TlAs₂O₆ (P3̄1m), at 300 K by DFT (r2SCAN) => median speed (heat carriers along the best direction) 2.1 km/s, median lifetime (heat carriers along the best direction) 3.7 ps
BaNi2V2O8 (R-3), at 600 K by r2SCAN+U => median speed (heat carriers along the worst direction) 1.9 km/s, median lifetime (heat carriers along the worst direction) 4.8 ps